| Formula | Space group | System | Theory | Remark | Result | measured |
|---|---|---|---|---|---|---|
| pyrochlore Lu2Ru2O7 | - | - | r²SCAN | - | stiffness coefficient c11 359 GPa; stiffness coefficient c12 145 GPa; stiffness coefficient c44 94.0 GPa | - |
| LiMg2Ga | Fm-3m | dilute Al impurity | r²SCAN | it replaces Ga | enthalpy of dissolution per solute atom at saturation 0.12 eV; solute-induced volume change 4.6 Å³ per solute atom; binding energy Eb of the most strongly bound adjacent solute–vacancy pair -0.05 eV | - |
| CaCo3Ge2 | P6/mmm | - | r²SCAN | - | Ca-site Vzz 0.19 ×10²¹ V/m²; asymmetry parameter η of the Ca EFG tensor 0.00; Ca quadrupolar coupling constant CQ (absolute value) 0.185 MHz; highest Ca NQR frequency 0.040 MHz; Co-site Vzz -6.02 ×10²¹ V/m²; asymmetry parameter η of the Co EFG tensor 0.55 | - |
| Cu2SiS3 | Imm2 | p-type transport | r2SCAN with spin–orbit coupling | The undoped crystal's own electrons and holes change the coefficient by 10 μV/K or more up to 10¹⁹ per cm³ at 600 K and up to 10²⁰ at 900 K, and the second set's often at heavier doping and lower temperature too. Those values, of which some even have their sign reversed, hang on the gap, and on giving electrons and holes the same relaxation time. r2SCAN usually makes a gap too narrow. HSE06 gives these bands a gap of 1.14 eV | Seebeck coefficient at room temperature and a carrier concentration of 1e+18 cm⁻³ 592 μV/K; Seebeck coefficient at room temperature and a carrier concentration of 1e+19 cm⁻³ 395 μV/K; Seebeck coefficient at room temperature and a carrier concentration of 1e+20 cm⁻³ 198 μV/K; Seebeck coefficient at room temperature and a carrier concentration of 1e+21 cm⁻³ 35 μV/K | - |
| TlScSe4 | P4/nbm | - | r2SCAN+rVV10 | - | average partial charge on thallium by Bader partitioning 0.59 e; average partial charge on scandium by Bader partitioning 1.76 e; average partial charge on selenium by Bader partitioning -0.59 e | - |
| PbPuCl6 | R-3 | - | r2SCAN+rVV10 | - | electron band mass 31.00 m_e | - |
| Sr2PtZn3Ge4 | P-4m2 | neutral V_Zn center (5-fold site), 30-atom cell, from the pure elements | HSE | doubtful: it includes the strain energy of another functional's geometry | defect formation enthalpy ΔHf 0.74 eV | - |
| amorphous B–Si–O–N (20.3 at.% B, 19.5 at.% Si, 42.2 at.% O and 18.1 at.% N) | - | - | r2SCAN+rVV10 | a learned potential made the glass | Cahill-Watson-Pohl minimum thermal conductivity at room temperature 1.1 W/m-K; Cahill-Pohl minimum thermal conductivity at high temperature 1.4 W/m-K; longitudinal sound velocity vl 6.29 km/s; S-wave velocity 3.60 km/s | - |
| NiVO4 | C2/c | - | r²SCAN | - | net spin moment 0.00 μ_B/atom | - |
| SrTiN2 | P4/nmm | holes | HSE06 with spin–orbit coupling | - | Seebeck coefficient at room temperature and a carrier concentration of 1e+18 cm⁻³ 616 μV/K; Seebeck coefficient at room temperature and a carrier concentration of 1e+19 cm⁻³ 420 μV/K; Seebeck coefficient at room temperature and a carrier concentration of 1e+20 cm⁻³ 240 μV/K; Seebeck coefficient at room temperature and a carrier concentration of 1e+21 cm⁻³ 87 μV/K | - |
| (01-12) TiV2C3 surface | P-3m1 | - | r²SCAN | - | E_surf 1.48 J/m2 | - |
| marcasite LiO2 | Pnnm | - | r2SCAN+rVV10 | - | calculated energy gap 0.35 eV | - |
| zincblende AlN | - | Si_N center | HSE | further charges may be stable | (+3/+2) level relative to the valence band maximum 1.31 eV; (+3/+2) level's depth below the conduction band minimum 3.24 eV; (+2/+1) level relative to the valence band maximum 1.49 eV; (+2/+1) level's depth below the conduction band minimum 3.06 eV; (+1/0) level relative to the valence band maximum 2.25 eV; (+1/0) level's depth below the conduction band minimum 2.30 eV | AlN (P63mc): defect level below the conduction band = 200 meV (for Si, donor, activation energy, approximate), defect level below the conduction band = 0.32 eV (for Si, donor, activation energy, Hall effect) |
| As2S3 | C2 | - | HSE | - | calculated smallest direct gap 2.27 eV | As2S3 (phase not stated): smallest direct gap = 2.9 eV (single crystal, 10 K, strong direct-transition edge, optical absorption) |
| Au2PdIn | I-4m2 | - | GGA-PBEsol | - | volume per atom 17.0 Å³/atom | - |
| In3GaAs4 | Pmm2 | - | SOGGA | - | volume per atom 26.5 Å³/atom | - |